First-principles data

Compound; Symmetry; Case; Functional; Result
triclinic K5Np2F12; P-1, #2; -; r2SCAN+U; "nearest neighbours (Np–F) 2.22 Å; nearest neighbours (K–F) 2.51 Å"
LaNi2Si2; P4/nmm; neutral Si-on-Ni antisite (4-fold site), 30-atom cell; HSE06; density of states within about 0.4 eV of the Fermi level 0.375 states/eV per atom
BeZnSe2; P3m1; -3% uniaxial strain along [0001]; PET-MAD-S 1.6 (machine-learned potential); "energy relative to the unstrained cell 8.150 meV/atom; uniaxial stress, positive in tension -4.366 GPa"
triclinic AgInTeSe; P1, #1; P1 order with 58% unlike pairs; MACE-MPA-0 (machine-learned potential); bulk modulus 38 GPa
tetragonal Mg2FeRh4Ge; P4/mmm, #123; neutral Fe-on-Mg antisite defect (FeMg) (site 2 of 2), 32-atom cell, from the pure elements; PET-OMat-S (machine-learned potential); formation energy 0.97 eV
monoclinic YMg3Ni; P21/m, #11; -; r2SCAN; "nearest neighbours (Mg–Ni) 2.68 Å; nearest neighbours (Y–Ni) 2.75 Å"
rhombohedral ordered Mg0.8Zn0.2Se; R3m, #160; -; PBEsol; "elastic constant C13 34.29 GPa; elastic constant C33 85.16 GPa; elastic constant C44 13.68 GPa; Poisson's ratio (Hill average) 0.352; longitudinal speed of sound in a polycrystal 4.468 km/s; transverse speed of sound in a polycrystal 2.136 km/s"
monoclinic BaSr2Au2; P21/m, #11; -; r2SCAN; "electrons per atom (filled shells, Ba 5p) 6.0; band centre from the Fermi level (filled shells, Ba 5p) -14.45 eV; electrons per atom (filled shells, Au 5d) 9.9; band centre from the Fermi level (filled shells, Au 5d) -4.74 eV"